Cu3B2P2O9(HPO4)(OH)2 (Cc)
functional: DFT (r2SCAN)
shear modulus: 49.7 GPa
Young's modulus E: 129 GPa
Poisson ratio (ν): 0.29
density: 3.64 g/cm^3
bulk modulus −V(∂P/∂V): 99.3 GPa
AU: 0.77